Crystal	Space group	Method	Result
Fe1 Pt3 Si4 Y2	P-4m2, no. 115	HSE06	cell volume V (10 atoms) 164.1 Å³; volume per atom 16.41 Å³
Cr2 Ni9 Rh1	P4/mmm, no. 123	r²SCAN	volume of the conventional unit cell 135.5 Å³; number of atoms in the cell 12
B2 TiRu	Pm-3m, no. 221	r²SCAN	conventional cell volume 28.82 Å³; number of formula units Z 1
bismuth orthoborate	R-3c, no. 167	r2SCAN+rVV10	unit-cell volume (hexagonal axes, Z = 6) 387.9 Å³; volume per atom 12.93 Å³
Li1 Si1 Y1	P-62m, no. 189	r²SCAN	cell volume 181.5 Å³; number of formula units Z 3
In1 O6 Sc3	R-3, no. 148	TM	unit cell volume (hexagonal axes) 747.6 Å³; number of atoms in the cell 60
Ga2 N3 P3 Sc4	P3m1, no. 156	PET-MAD-S 1.6 (machine-learned potential)	conventional cell volume (Z = 1) 215.6 Å³
As1 Co2 La1 N1	Cmcm, no. 63	PET-OMat-S (machine-learned potential)	unit cell volume (Z = 4) 291.1 Å³